Simulation summary

According to r2SCAN+rVV10, monoclinic NaAgMgSnO4 (P21/c) has a net moment of 0.00 μB/formula unit.